Calculated properties

At the r²SCAN + SOC level, Ba₃Ir(CN)₃ in P6₃/m (remark: The undoped crystal's own electrons and holes change the coefficient by 10 μV/K or more up to 10¹⁸ per cm³ at 600 K and up to 10¹⁹ at 900 K, and the second set's often at heavier doping and lower temperature too. Those values, of which some even have their sign reversed, hang on the gap, and on giving electrons and holes the same relaxation time. r2SCAN usually makes a gap too narrow. HSE06 gives these bands a gap of 1.15 eV) shows a undoped Seebeck coefficient (600 K) of -276 μV/K and a undoped Seebeck coefficient (900 K) of -209 μV/K.
At the r2SCAN level, Zr₃C₂As in P6₃/mmc shows a states at the Fermi level per eV per atom of its element (Zr 4d) of 0.46, a states at the Fermi level per eV per atom of its element (C 2p) of 0.10, a states at the Fermi level per eV per atom of its element (As 4s) of 0.011 and a states at the Fermi level per eV per atom of its element (As 4p) of 0.31.
According to r2SCAN, NiSnF₆ in R3̄ has a lowest optical phonon at the zone centre (negative if imaginary) of 134.4 cm⁻¹.
According to HSE06, CsTlMgSnO₄ in P4/nmm has a calculated least direct gap of 2.31 eV, a density of 6.57 g/cm³ and an energy above competing phases of 204 meV/atom.